Calculated properties

| formula | symmetry | functional | result |
|---|---|---|---|
| VCr | Imma | r²SCAN | ρλ along the worst axis 10.9 ×10⁻¹⁶ Ω m² |
| Pt5Zn2Ga | Pbam, no. 55 | r²SCAN | ρλ along the worst axis 20.0 ×10⁻¹⁶ Ω m² |
| SrRh2Zn3 | P6/mmm | r²SCAN | ρλ along the worst axis 37.4 ×10⁻¹⁶ Ω m² |
| Sc5SeS5 | C2/m, no. 12 | r²SCAN | ρλ along the worst axis 27.2 ×10⁻¹⁶ Ω m² |
| BaMgZnSi2 | I-4m2, no. 119 | r²SCAN | ρλ along the worst axis 57.0 ×10⁻¹⁶ Ω m² |
| Zr6CuAg | I4/mmm, no. 139 | r²SCAN | ρλ along the worst axis 30.3 ×10⁻¹⁶ Ω m² |
| Ru6GaAl5 | Immm, no. 71 | r²SCAN | ρλ along the worst axis 7.07 ×10⁻¹⁶ Ω m² |
| MgAg8Sn2 | Immm | r²SCAN | ρλ along the worst axis 14.5 ×10⁻¹⁶ Ω m² |
| Ca5Ag6In | Immm, no. 71 | r²SCAN | ρλ along the worst axis 22.1 ×10⁻¹⁶ Ω m² |
| NbPdZn2 | P4/mmm | r²SCAN | ρλ along the worst axis 14.6 ×10⁻¹⁶ Ω m² |
| Ca2AuZn4Si3 | P-4m2, no. 115 | r²SCAN | ρλ along the worst axis 52.9 ×10⁻¹⁶ Ω m² |
| HfMnAu6 | C2/m, no. 12 | r²SCAN | ρλ along the worst axis 20.7 ×10⁻¹⁶ Ω m²; spin polarization of the current 9 % |
| LaPdAuZn | R3m, no. 160 | r²SCAN | ρλ along the worst axis 21.8 ×10⁻¹⁶ Ω m² |
| NbCoB2 | Pnma, no. 62 | r²SCAN | ρλ along the worst axis 30.4 ×10⁻¹⁶ Ω m² |
| Y2RuRhZn | Imm2 | r²SCAN | ρλ along the worst axis 19.8 ×10⁻¹⁶ Ω m² |
| IrPt2Ge4 | C2/m, no. 12 | r²SCAN | ρλ along the worst axis 56.8 ×10⁻¹⁶ Ω m² |
| YSc5Pd6 | Cmmm, no. 65 | r²SCAN | ρλ along the worst axis 9.91 ×10⁻¹⁶ Ω m² |
| Ag4Bi3InS8 | R-3m | r²SCAN | ρλ along the worst axis 386 ×10⁻¹⁶ Ω m² |
| HfTiRh | P4/nmm, no. 129 | r²SCAN | ρλ along the worst axis 21.6 ×10⁻¹⁶ Ω m² |
| W2IrPt | Pmm2, no. 25 | r²SCAN | ρλ along the worst axis 16.8 ×10⁻¹⁶ Ω m² |
| MgZr3Rh4 | R-3m | r²SCAN | ρλ along the worst axis 11.3 ×10⁻¹⁶ Ω m² |
| Nb2Ni5Te6 | P-1, no. 2 | r²SCAN | ρλ along the worst axis 310 ×10⁻¹⁶ Ω m² |
| Sr5Pt2Au | I4/mcm, no. 140 | r²SCAN | ρλ along the worst axis 35.9 ×10⁻¹⁶ Ω m² |
| La3Pd4Ga2 | C2/m, no. 12 | r²SCAN | ρλ along the worst axis 30.7 ×10⁻¹⁶ Ω m² |
| TiPd9In2 | P4/mmm, no. 123 | r²SCAN | ρλ along the worst axis 25.8 ×10⁻¹⁶ Ω m² |
| Ba3Hg10In | Immm, no. 71 | r²SCAN | ρλ along the worst axis 37.0 ×10⁻¹⁶ Ω m² |
| NaCaPt2P2 | Pmc21, no. 26 | r²SCAN | ρλ along the worst axis 35.9 ×10⁻¹⁶ Ω m² |
| InTa2Se4 | Imm2 | r2SCAN+rVV10 | ρλ along the worst axis 699 ×10⁻¹⁶ Ω m² |
| YMgIn | P63/mmc, no. 194 | r²SCAN | ρλ along the worst axis 37.3 ×10⁻¹⁶ Ω m² |
| YFeGa4 | P21/m, no. 11 | r²SCAN | ρλ along the worst axis 47.0 ×10⁻¹⁶ Ω m² |
| Ti4C2ON | P2/m | r²SCAN | ρλ along the worst axis 14.5 ×10⁻¹⁶ Ω m² |
| NaAm3I8 | R-3m, no. 166 | r2SCAN+rVV10 | ρλ along the worst axis 752 ×10⁻¹⁶ Ω m²; spin polarization of the current 100 % |